First-principles data

When Sn4RuCo (P4/mmm, tetragonal) is calculated with MACE-MPA-0 (machine-learned potential), the unit cell volume (Z = 1) is 123.0 Å³.

When Ag3LiS2 (Ibam) is calculated with DFT (PBEsol), the unit cell volume is 497.1 Å³ and the number of atoms in the cell is 24.

When Sc4MgRu (P4/mmm) is calculated with r2SCAN meta-GGA, the cell volume V (Z = 1) is 130.2 Å³ and the volume per atom is 21.70 Å³.

When CoNi2O3 (P-3m1) is calculated with DFT (PBEsol), the cell volume (Z = 1) is 52.70 Å³ and the volume per atom is 8.784 Å³.

We ran SevenNet-0 (machine-learned potential) on SnGeSi6O16 (C2) and found that its conventional cell volume is 769.4 Å³, its number of atoms in the cell is 48 and its volume per atom is 16.03 Å³.

We ran r2SCAN meta-GGA on Ga2Ti4CO (P-3m1, trigonal) and found that its unit cell volume is 105.6 Å³, its number of formula units Z is 1 and its volume per atom is 13.20 Å³.

We ran PET-OMAD-S (machine-learned potential) on GaGe (Cmc2_1, orthorhombic) and found that its cell volume V is 168.8 Å³, its number of formula units Z is 4 and its volume per atom is 21.10 Å³.

When Ag4Pb2S2Te3Se (P1) is calculated with DFT-LDA, the volume of the conventional unit cell is 341.3 Å³, the number of formula units Z is 1 and the volume per atom is 28.44 Å³.

We ran r2SCAN meta-GGA on Sn6SSe3Te2 (C2/m) and found that its unit cell volume is 683.5 Å³ and its number of formula units Z is 2.

We ran r2SCAN+rVV10 on AuNa2Sb (Cmcm, orthorhombic) and found that its unit cell volume is 401.9 Å³ and its number of atoms in the cell is 16.

When OsCo4N4 (P-43m, cubic) is calculated with DFT (PBEsol), the conventional cell volume is 88.72 Å³ and the number of formula units Z is 1.

We ran optB88-vdW on Sn4Ag2Cu (C2/m, monoclinic) and found that its unit cell volume is 326.0 Å³ and its number of formula units Z is 2.